Calculated properties

With vdW-DF2, we obtain for Na2Zn3Se4O12 (space group C2/c, monoclinic) a volume of the unit cell (84 atoms) of 1295 Å³ and a volume per atom of 15.42 Å³.